According to r²SCAN, Zn12Ni5Y2 in R-3m, #166 has a net moment of 0.00 μB/formula unit.
At the PBEsol level, AgUCsS3 in Cmcm, #63 shows a total magnetic moment per formula unit of 2.00 μB.
According to r²SCAN, InTi3 in P2_1/m, #11 has a magnetic moment per formula unit of 0.00 μB.
According to r2SCAN+D4, LiOH·3H2O in P1, #1 has a net moment per formula unit of 0.00 μB.
According to r2SCAN+rVV10, MnBa2O2Cl2 in I4/mmm, #139 (remark: not the ground state) has a net magnetic moment per formula unit of 5.00 μB.
At the optB88-vdW level, Cs2CuCl4 (cesium tetrachlorocuprate) in Pnma, #62 (remark: in its own antiferromagnetic order) shows a net moment of 0.00 μB per formula unit.
At the PBEsol level, AlIrMn2 in F-43m, #216 (remark: doubtful; other calculations of this phase find no net moment) shows a net moment of 2.00 μB/formula unit.
At the r²SCAN level, AlNbZr in Cmmm, #65 shows a total spin moment of 0.00 μB/formula unit.
According to WC, Ni4Fe3 in C2/m, #12 (remark: another spin order may be lower) has a total magnetic moment of 10.57 μB per formula unit.
At the r²SCAN level, HfCaAs2 in R-3m, #166 shows a net moment per formula unit of 0.00 μB.
At the rMS-RPBEl level, Co2CaB2N in I4/mmm, #139 (remark: other calculations of this phase find no net moment) shows a magnetic moment of 0.85 μB/formula unit.
According to LDA, Co2CuAg in Pmm2 (remark: another spin order may be lower) has a total magnetic moment of 3.16 μB/formula unit.
At the r2SCAN+rVV10 level, W2SnSe6 in R-3m, #166 shows a total magnetic moment of 0.00 μB per formula unit.
At the r2SCAN+rVV10 level, TlHgSbTe3 in Cmcm shows a magnetic moment per formula unit of 0.00 μB.
According to LDA, MoZrHf2O8 in P-42m, #111 (remark: another spin order may be lower) has a net moment of 1.98 μB per formula unit.
At the r²SCAN level, Bi2Pm4O9 in C2/m, #12 (remark: 4f moments left out) shows a magnetic moment per formula unit of 0.00 μB.
At the PBE level, PbRuBa2O6 in P4/mmm, #123 (remark: another spin order may be lower) shows a net moment per formula unit of 2.91 μB.
At the r²SCAN level, CoGe15Te8Se8 in P1, #1 shows a net moment of 0.00 μB/formula unit.
According to r2SCAN+rVV10, AgTe3I in Pmna has a total spin moment of 0.00 μB per formula unit.
At the r²SCAN level, SnZnMn6 in P-6m2, #187 (remark: not the ground state) shows a total spin moment of 12.50 μB/formula unit.
At the r2SCAN+rVV10 level, Ba3Ra2Br10 in Amm2, #38 shows a net moment per formula unit of 0.00 μB.
According to r2SCAN+rVV10, NaAlO2 in Pna21 has a net moment of 0.00 μB per formula unit.
According to r2SCAN+rVV10, Hf2LuRbO6 in P-3m1, #164 has a total magnetic moment of 0.00 μB per formula unit.
At the r²SCAN level, Li6UPd12 in R-3 (remark: the magnetic order is undecided) shows a net moment per formula unit of 0.00 μB.
According to r²SCAN, TiRb2KCl6 in R-3, #148 (remark: another spin order may be lower) has a net magnetic moment per formula unit of 1.0 μB.
According to r²SCAN, Al6TiLi in Fm-3m, #225 has a net moment of 0.00 μB/formula unit.
At the PBEsol+SOC level, FeSe (iron selenide) in P6_3/mmc, #194 (remark: not the ground state) shows a total spin moment of 2.33 μB per formula unit.
At the r²SCAN level, Rb2PdTeO5 in Imma shows a total magnetic moment per formula unit of 0.00 μB.
At the r²SCAN level, ScCu2YS4 in P2_1/m, #11 shows a total spin moment of 0.00 μB/formula unit.
At the r²SCAN level, Mn2Ag2OF6 in Fd-3m, #227 (remark: another spin order may be lower) shows a net magnetic moment of 9.21 μB/formula unit.
At the r2SCAN+rVV10 level, KOH·2H2O in Amm2, #38 shows a net moment of 0.00 μB per formula unit.
At the r²SCAN level, PdHf3Sb7 in Pnma, #62 shows a total spin moment of 0.00 μB/formula unit.